Computed values

Calculations on Ti₃Co₂Ir (space group #123) with r2SCAN with spin–orbit coupling yield a spin part of the magnetisation of 0.35 T.
Calculations on MgCo₄In (space group #216) with r2SCAN with spin–orbit coupling yield a spin part of the magnetisation of 1.01 T.